{"formula": "Be", "sg": "P6_3/mmc", "xc": "r²SCAN", "cell volume V [Å³]": 15.80, "number of atoms in the cell": 2, "volume per atom [Å³]": 7.900}
{"formula": "FeRh5Ga4 intermetallic", "sg": "P4/mmm", "xc": "r²SCAN", "unit cell volume [Å³]": 134.8, "number of atoms in the cell": 10}
{"formula": "rubidium manganese zirconium fluoride (RbMnZrF6)", "sg": "F-43m", "xc": "r²SCAN+U", "unit cell volume (Z = 4) [Å³]": 613.1, "volume per atom [Å³]": 17.03}
{"formula": "YCuTe2", "sg": "P3m1", "xc": "r²SCAN", "conventional cell volume (4 atoms) [Å³]": 112.8}
{"formula": "titanium lead boride (Ti3PbB)", "sg": "Pm-3m", "xc": "LDA", "cell volume (Z = 1) [Å³]": 77.10}
{"formula": "copper chromium sulfide (Cu2CrS4)", "sg": "I-42m", "xc": "r²SCAN+rVV10", "unit cell volume (Z = 2) [Å³]": 270.7, "volume per atom [Å³]": 19.33}
{"formula": "copper nickel manganese oxide (Cu2NiMn3O8)", "sg": "C2/m", "xc": "r²SCAN+U", "unit cell volume (28 atoms) [Å³]": 331.5}
{"formula": "gallium nitride (Ga5N4)", "sg": "R-3m", "xc": "HSE06+D3(BJ)", "volume of the conventional unit cell (hexagonal axes, Z = 3) [Å³]": 270.9, "volume per atom [Å³]": 10.03}
{"formula": "HgSO4", "sg": "Pmn21", "xc": "PBE+D3", "unit cell volume [Å³]": 157.9, "number of formula units Z": 2, "volume per atom [Å³]": 13.16}
{"formula": "Fe5Co4Pd intermetallic", "sg": "P4/m", "xc": "PET-OMat-S (machine-learned potential)", "unit cell volume (Z = 1) [Å³]": 120.0}
{"formula": "tetragonal TlInSe2", "sg": "I4/mcm", "xc": "PBE0", "cell volume (Z = 4) [Å³]": 464.3}
{"formula": "tantalum molybdenum nitride (TaMo3N4)", "sg": "P-6m2", "xc": "MACE-MPA-0 (machine-learned potential)", "unit cell volume [Å³]": 82.30, "number of formula units Z": 1}
{"formula": "GdZrO4", "sg": "P-1", "xc": "r²SCAN", "volume of the conventional unit cell (Z = 12) [Å³]": 946.1, "volume per atom [Å³]": 13.14}
{"formula": "NiPt3Si8", "sg": "Pm-3m", "xc": "MS-B86bl", "unit cell volume (Z = 1) [Å³]": 183.5}
{"formula": "ε-TaN", "sg": "P-62m", "xc": "PBEsol", "conventional cell volume (Z = 3) [Å³]": 67.45, "volume per atom [Å³]": 11.24}
{"formula": "LaBa2SbO6", "sg": "Fm-3m", "xc": "HSE06", "conventional cell volume [Å³]": 646.5, "number of formula units Z": 4}
{"formula": "PbGeO4", "sg": "Pbcn", "xc": "r²SCAN", "cell volume [Å³]": 276.0, "number of formula units Z": 4, "volume per atom [Å³]": 11.50}
{"formula": "ordered Ga0.25Al0.75N", "sg": "P3m1", "xc": "PBEsol", "volume of the conventional unit cell (8 atoms) [Å³]": 85.52}
{"formula": "LaAlO3", "sg": "P3m1", "xc": "SevenNet-0 (machine-learned potential)", "volume of the conventional unit cell (Z = 1) [Å³]": 70.61}
{"formula": "ordered CsZn0.5Cd0.5As", "sg": "P-4m2", "xc": "r²SCAN", "unit cell volume [Å³]": 182.7, "number of atoms in the cell": 6, "volume per atom [Å³]": 30.46}
{"formula": "LiLa2O3H", "sg": "Immm", "xc": "r²SCAN", "unit cell volume (14 atoms) [Å³]": 173.1, "volume per atom [Å³]": 12.37}
{"formula": "Si3C4", "sg": "C2/m", "xc": "GFN1-xTB (tight binding)", "unit cell volume [Å³]": 295.4, "number of formula units Z": 4, "volume per atom [Å³]": 10.55}
{"formula": "Ag3Cu intermetallic", "sg": "I4/mmm", "xc": "EAM (force field)", "cell volume V [Å³]": 128.2, "number of atoms in the cell": 8}
{"formula": "CeSF", "sg": "P4/nmm", "xc": "PBEsol", "unit cell volume (6 atoms) [Å³]": 103.9, "volume per atom [Å³]": 17.31}